{"formula": "Y2MgAu4Al3", "sg": "P-4m2", "xc": "DFT (r2SCAN)", "remark": "metallic, and in good metals electrons carry most of the heat", "ratio of bulk modulus to shear modulus": 3.36, "P-wave velocity V_P [km/s]": 3.99, "transverse sound velocity [km/s]": 1.84, "average acoustic velocity [km/s]": 2.07, "T_Debye [K]": 228, "minimum lattice thermal conductivity κ_min [W/mK]": 0.58}
{"formula": "Fr4BiSbCl12", "sg": "P4/mmm", "xc": "r2SCAN+rVV10", "heat of formation [eV per atom]": -1.71}
{"formula": "hexagonal Si3N4(10-10) deposited on NaLuS2(10-14), fit 2", "xc": "r2SCAN+rVV10 with HSE06 band edges", "ΔE_v (Si3N4 relative to NaLuS2) [eV]": -0.982, "ΔE_c (Si3N4 relative to NaLuS2) [eV]": 1.56}
{"formula": "Ba3Sr3Sb2As4", "sg": "P-62m", "xc": "r2SCAN+rVV10", "E_above_hull [meV/atom]": 14, "E_coh per atom [eV per atom]": 3.79, "mass per unit volume [g/cc]": 4.77, "DFT+SOC formation energy [eV per atom]": -1.263}
{"formula": "BaTaP2", "sg": "R-3m", "xc": "OFR2", "cell volume per atom [Å3/atom]": 21.9}
{"formula": "Y2PdAg", "sg": "P4/mmm", "xc": "optPBE-vdW", "lowest optical phonon frequency at Γ (imaginary shown as negative) [cm^-1]": 80.14}
{"formula": "Cs3NaHg2Cl8", "sg": "P-3m1", "xc": "r2SCAN+rVV10", "sodium electric field gradient (V_zz) [×10²¹ V/m²]": -0.44, "EFG asymmetry parameter η at the Na site": 0.00, "magnitude of the Na quadrupole coupling constant [MHz]": 1.12, "max. NQR freq. (Na) [MHz]": 0.559}
{"formula": "Ti2MnPt", "sg": "Fm-3m", "xc": "DFT (r2SCAN)", "ω_p [eV]": 5.03, "Fermi-surface rms average of v_F [×10⁵ m/s]": 3.81, "interconnect figure of merit ρλ [×10⁻¹⁶ Ω m²]": 8.57, "spin polarization of the current [%]": 42}
{"formula": "BaZrAs2", "sg": "P63/mmc", "xc": "DFT (PBEsol)", "heat of formation [eV per atom]": -1.14}
{"formula": "Ga4Si2As2TeSe3", "sg": "P3m1", "xc": "vdW-DF3-opt2", "mass per unit volume [g/cc]": 4.72}
{"formula": "InOF", "sg": "Pbcm", "xc": "DFT (r2SCAN)", "energy separation between the two highest valence bands [eV]": 0.00}
{"formula": "BaSr2CaS4", "sg": "P2/m", "xc": "r2SCAN+rVV10", "C11 [GPa]": 95.4, "C12 [GPa]": 28.2, "C13 [GPa]": 36.5, "C22 [GPa]": 95.1, "C23 [GPa]": 36.7, "C33 [GPa]": 89.3}